First-principles data

With HSE, we obtain for triclinic CoTe6O13 (P-1, #2) a theoretical band gap Eg of 3.9 eV.

With r²SCAN, we obtain for the (111) orthorhombic CaIr2B2 surface (Fddd, #70) (Ca-terminated, with B beneath) a direction-averaged surface stress (tensile positive) of 1.3 N/m.

Calculations on KBiTe2O8 (C2/c) with r²SCAN yield a Vzz at the K nucleus of 0.57 ×10²¹ V/m², a quadrupole asymmetry parameter for potassium of 0.32, a K NQCC (absolute value) of 0.829 MHz, a highest K NQR frequency of 0.421 MHz, a Vzz at the Bi nucleus of -8.92 ×10²¹ V/m² and a quadrupole asymmetry parameter for bismuth of 0.57.

With r²SCAN, we obtain for cubic Ti4P3 (I-43d, #220) a Ti 3d projected DOS at the Fermi level (states/eV per Ti atom) of 0.93 and a P 3p projected DOS at the Fermi level (states/eV per P atom) of 0.11.

Calculations on trigonal CsNaNpCl6 (P-31c, #163) with r2SCAN+U yield a volume of 37 Å³ per atom.

Calculations on TiSn4O10 (P-421m) with r2SCAN+rVV10 yield a magnetic moment per atom of 0.0 Bohr magnetons per atom.

Calculations on trigonal NaSrInF6 (P312, #149) with GGA-PBEsol yield a min. optical phonon freq. at Γ (imag. as negative) of 72.32 cm-1, a mean electronic dielectric constant ε∞ of 2.121, a long-wavelength refractive index n∞ averaged over polarisation directions of 1.456 and a ne − no of -0.009.

Calculations on Ag3PbF6 (Cmmm) with HSE yield a theoretical band gap Eg of 1.2 eV.

With a thermal average over PBEsol's bands (fitted to HSE06's, with spin-orbit coupling), we obtain for zinc-blende MgS a hole conductivity effective mass (HSE06 bands) of 1.855 mₑ.

Calculations on monoclinic K3ErSc2Te6 (C2/m, #12) with r2SCAN+rVV10 shifted to the HSE06 gap (remark: 4f levels left out) yield a theoretical absorption edge offset above Eg of 0.74 eV, a photon energy at which the direct absorption coefficient reaches 10 μm⁻¹ of 2.54 eV, a coefficient of direct absorption for 589 nm light of 0.00 per μm and an ideal solar cell efficiency for a 0.5 μm thick absorber with direct absorption only of 8.9 %.

Calculations on monoclinic Cs2RhCl4F2 (C2/m, #12) with r2SCAN+rVV10 shifted to the HSE06 gap yield a theoretical absorption edge offset above Eg of 0.06 eV, a photon energy at which the direct absorption coefficient reaches 10 μm⁻¹ of 1.89 eV, a coefficient of direct absorption for 589 nm light of 0.90 per μm and an ideal solar cell efficiency for a 0.5 μm thick absorber with direct absorption only of 15.5 %.

With r2SCAN+rVV10, we obtain for monoclinic SrSn3S4 (Pm, #6) an elastic constant C11 of 58.1 GPa, an elastic constant C12 of 40.3 GPa, an elastic constant C13 of 18.1 GPa, an elastic constant C22 of 86.7 GPa, an elastic constant C23 of 19.5 GPa and an elastic constant C33 of 84.0 GPa.

With r2SCAN+rVV10, we obtain for monoclinic GeSiS3 (P21/c, #14) a heat of formation of -0.5 eV/atom.

Calculations on Nb5Ir4Pt (P4/mmm) with r²SCAN yield a g(EF) of 0.74 per eV per atom.

With r²SCAN, we obtain for monoclinic AgZnGa2 (C2/c, #15) a real part of the dielectric function at 633 nm of -28 and a dielectric loss factor ε″ at 633 nm wavelength of 32.

With Meep, on r2SCAN+rVV10 with the gap of HSE06, we obtain for monoclinic Ba5Cd2Sb4O2 (C2/m, #12) an ER of the wire-grid polarizer (WGP) at 248 nm of 26.1 dB and a TM transmittance of the wire-grid polarizer at 248 nm of 46 %.

With r2SCAN+U, we obtain for K2RhPu3O12 (P1) a number of 3p electrons per potassium atom in filled states of 6.0, a normalized first moment of the occupied K 3p projected density of states about the VBM of -12.98 eV, a number of 4d electrons per rhodium atom in filled states of 7.0, a normalized first moment of the occupied Rh 4d projected density of states about the VBM of -2.74 eV, a number of 6d electrons per plutonium atom in filled states of 1.5 and a normalized first moment of the occupied Pu 6d projected density of states about the VBM of -4.27 eV.

With HSE06+SOC, we obtain for PbSe3 (P21/m) an undoped Seebeck coefficient at room temperature of 125 μV/K, an undoped Seebeck coefficient at 600 K of 105 μV/K and an undoped Seebeck coefficient at 900 K of 100 μV/K.

With HSE, we obtain for trigonal YZr2N3 (P-3m1, #164) a theoretical band gap Eg of 0.0 eV.

With r²SCAN, we obtain for Y3CmZr4O14 (R-3m) a me* (DOS) of 0.50 mₑ, a conduction-band effective DOS at room temperature of 8.9e+18 cm⁻³, an energy separation to the next conduction band of the same spin of 1.40 eV, an energy of the opposite-spin conduction band minimum above the CBM of 0.04 eV, a hole effective mass of 8.7 mₑ and a mh* (DOS) of 10 mₑ.

With r2SCAN+rVV10 shifted to the HSE06 gap, we obtain for monoclinic Tl5BiSe4 (C2/m, #12) a theoretical absorption edge offset above Eg of 0.44 eV, a photon energy at which the direct absorption coefficient reaches 10 μm⁻¹ of 1.80 eV, a coefficient of direct absorption for 589 nm light of 25 per μm and an ideal solar cell efficiency for a 0.5 μm thick absorber with direct absorption only of 12.8 %.

Calculations on the fcc Ni(100)/tetragonal MnF2(100) contact with r2SCAN+rVV10 with HSE06 band edges (remark: this method failed a lab check: a barrier's change between two metals on one substrate) yield an electron injection barrier of 3.01 eV and a hole injection barrier of 1.80 eV.

With HSE, we obtain for monoclinic Li4RuSbO6 (C2, #5) a theoretical minimum direct energy gap of 2.28 eV.

With GGA-PBEsol, we obtain for trigonal In3Al3PAs5 (P3m1, #156) a bulk modulus B of 65 GPa.

With r²SCAN, we obtain for monoclinic Ca5Si2N6 (C2/m, #12) (calculated at 600 K) a phonon frequency below which 50% of the heat is carried for a grain size of 100 nm of 163 cm-1 and a phonon frequency below which 90% of the heat is carried for a grain size of 100 nm of 690 cm-1.

Calculations on the orthorhombic Ag3Sn(100)/4H SiC(10-10) contact with r2SCAN+rVV10 with HSE06 band edges (remark: this method failed a lab check: a barrier's change between two metals on one substrate) yield an electron injection barrier of 1.94 eV and a hole injection barrier of 1.20 eV.

With HSE06+D3, we obtain for orthorhombic NaOsO3 (Pnma, #62) a heat of formation of -1.3 eV/atom.

Calculations on rhombohedral Fe3Co2Rh2 (R-3m, #166) with r2SCAN+SOC yield a m_orb(Co) for M ∥ c of 0.066 Bohr magnetons and an orbital contribution to the Co magnetic moment with spins oriented along the a axis of 0.070 Bohr magnetons.

Calculations on NaBiSeS (R3m) with r2SCAN+rVV10 shifted to the HSE06 gap yield a RI (long-wavelength limit) of 3.03, a high-frequency dielectric constant ε∞ of 9.16, a n at 589 nm of 3.51, a long-wavelength birefringence of 0.242, a Δn(589 nm) of 0.367 and a photon energy at which the direct absorption coefficient reaches 1 μm⁻¹ of 2.36 eV.

Calculations on BiS (Cm) with r2SCAN+rVV10 yield a heat of formation of -0.3 eV/atom.

Calculations on FrRb2NaRu2O8 (P-3m1) with r²SCAN yield a volume of 19 Å³ per atom.

Calculations on triclinic KLaVS4 (P-1, #2) with r2SCAN+rVV10 yield a NV (300 K) of 1.8e+20 cm⁻³, an energy offset ΔE to the next same-spin valence band of 0.01 eV and a depth of the opposite-spin valence-band top below the VBM of 1.55 eV.